Computed values

We ran DFT-r2SCAN on In7Ga3Sn2 (#10) and found that its width of the energy range where the principal components of Re ε differ in sign is 0.00 eV and its avg. Im ε_inter for λ from 800 to 2500 nm is 84.

We ran DFT-r2SCAN on Mg4Au5Al (#123) and found that its width of the energy range where the principal components of Re ε differ in sign is 0.00 eV and its avg. Im ε_inter for λ from 800 to 2500 nm is 31.